DFT results

Q: What does DFT-PBEsol give for Be12Ti (I4/mmm)?
A: The conventional cell volume (Z = 2) is 222.9 Å³.

Q: What does rev-vdW-DF2 give for InB2N3 (P-6m2)?
A: The conventional cell volume (12 atoms) is 139.9 Å³.

Task: estimate the r2SCAN+rVV10 result for needle-like HfSe3Sr.
Answer: conventional cell volume (20 atoms) 509.2 Å³ and volume per atom 25.46 Å³

Q: What does r2SCAN+D3(BJ) give for AlBiGaN (Pmn21)?
A: The conventional cell volume is 157.9 Å³ and the number of formula units Z is 2.

Task: estimate the SevenNet-0 (machine-learned potential) result for As2Ga2ScTa (F222).
Answer: conventional cell volume (Z = 4) 411.9 Å³

Q: What does DFT-r2SCAN give for Be8PdS16Zn7 (P1)?
A: The conventional cell volume is 545.3 Å³ and the number of formula units Z is 1.

Q: What does DFT-PBE give for La3Ni (Pnma)?
A: The conventional cell volume (Z = 4) is 486.1 Å³.

Q: What does DFT-PBE give for AgCsSe3Zr (Cmcm)?
A: The conventional cell volume (Z = 4) is 696.7 Å³.